Calculated properties

tetragonal Cd$_{2}$TlNaO$_{4}$ (#139) / r2SCAN / field gradient Vzz (Cd): -2.97 ×10²¹ V/m² / field gradient's asymmetry (Cd): 0.00